Simulation summary

| compound | space group | method | colour parameter L* | color coordinate a* | b* | C*ab |
|---|---|---|---|---|---|---|
| SrMnAgP | P4/nmm | r²SCAN | 65 | 2 | -2 | 3 |